Simulation summary

VTiCN in P4/nmm
functional: MACE-MPA-0 (machine-learned potential)
unit cell volume (Z = 2): 75.94 Å³

rock-salt CaS in Fm-3m
functional: r2SCAN+D3
conventional cell volume: 181.4 Å³
number of formula units Z: 4

S2 Sb2 Sn1 Te2 in I-4m2
functional: MACE-MPA-0 (machine-learned potential)
volume of the conventional unit cell (14 atoms): 404.9 Å³

Bi1 Cs1 S1 Se1 in R3m
functional: PET-OMat-S (machine-learned potential)
volume of the conventional unit cell (hexagonal axes, 12 atoms): 397.3 Å³

Sr15Ti16SnO48 in Cm
functional: DFT-HSE06
unit cell volume: 1907 Å³
number of atoms in the cell: 160

Ga2 In2 S3 Se1 in Cm
functional: r2SCAN+D3(BJ)
cell volume V (16 atoms): 395.2 Å³
volume per atom: 24.70 Å³

Hf2 Se10 Sn2 Zr1 in P-3m1
functional: rev-vdW-DF2
cell volume V (15 atoms): 383.6 Å³
volume per atom: 25.57 Å³

Rb2 Te1 in R-3
functional: r2SCAN+rVV10
volume of the unit cell (hexagonal axes, Z = 18): 3225 Å³
volume per atom: 59.73 Å³

Ni1 Si1 Zn1 in Pmmm
functional: DFT (LDA)
cell volume: 40.02 Å³
number of formula units Z: 1

Ba1 Ga1 Ni1 in P6_3/mmc
functional: N12
unit cell volume (Z = 2): 146.2 Å³
volume per atom: 24.37 Å³

Sc6CuAl3 in C2/m
functional: DFT-r2SCAN
unit cell volume: 824.8 Å³
number of formula units Z: 4

GeSb2SeTe3 in Cm
functional: DFT (LDA)
cell volume V: 795.8 Å³
number of formula units Z: 4
volume per atom: 28.42 Å³

Hf2Ti3C4 in C2/m
functional: DFT-r2SCAN
volume of the conventional unit cell: 220.7 Å³
number of formula units Z: 2
volume per atom: 12.26 Å³

F6 Sr2 Zn1 in I4/mmm
functional: DFT-r2SCAN
unit cell volume (18 atoms): 245.3 Å³
volume per atom: 13.63 Å³

Bi1 In2 O8 Sb1 in Cmmm
functional: DFT-r2SCAN
conventional cell volume (Z = 2): 307.4 Å³

C1 N3 Zr4 in Cmmm
functional: MACE-MPA-0 (machine-learned potential)
unit cell volume (16 atoms): 198.2 Å³

rock-salt TiN in Fm-3m
functional: DFT-PBE
unit cell volume (8 atoms): 76.64 Å³

C1 Nb2 in P-3m1
functional: rev-vdW-DF2
volume of the unit cell: 41.99 Å³
number of formula units Z: 1

N2 Si1 Zn1 in R-3m
functional: DFT-r2SCAN
unit cell volume (hexagonal axes, Z = 3): 102.8 Å³

Cu9O2 in C2/m
functional: SCAN
volume of the unit cell (44 atoms): 507.3 Å³

Al1 Sc1 Te3 in P2_1/m
functional: DFT-HSE06
cell volume V: 331.7 Å³
number of atoms in the cell: 10

Cu3 S3 Te1 V1 in R3m
functional: DFT-r2SCAN
cell volume V (hexagonal axes): 499.9 Å³
number of formula units Z: 3

Au1 Ge1 La1 Zn2 in Fmm2
functional: DFT-r2SCAN
volume of the unit cell (20 atoms): 403.5 Å³
volume per atom: 20.17 Å³

O6 Rh1 Ru2 in P4_2/mnm
functional: DFT-r2SCAN
volume of the conventional unit cell (18 atoms): 187.7 Å³

Ag1 Cd1 F1 Se1 in P4/nmm
functional: optB88-vdW
unit cell volume: 145.3 Å³
number of atoms in the cell: 8
volume per atom: 18.16 Å³

Ag1 Cl4 Cs1 in C2/c
functional: rev-vdW-DF2
volume of the unit cell (Z = 4): 718.6 Å³

Heusler ScNi2Sn
functional: DFT-r2SCAN
unit cell volume: 239.5 Å³
number of atoms in the cell: 16

Cl1 La2 N5 Nb2 in Imm2
functional: r2SCANh
unit-cell volume: 300.4 Å³
number of atoms in the cell: 20

As3 Ba4 In4 P1 in Pm
functional: DFT-r2SCAN
cell volume (12 atoms): 381.2 Å³

Br1 Ga1 O1 in Pmmn
functional: rVV10
volume of the conventional unit cell (6 atoms): 109.6 Å³
volume per atom: 18.27 Å³

Al3 In4 N6 Sb1 in R3m
functional: SOGGA
unit cell volume (hexagonal axes, 42 atoms): 636.8 Å³

C1 Ge3 Sn8 in P3m1
functional: DFT-PBEsol
unit-cell volume: 341.6 Å³
number of atoms in the cell: 12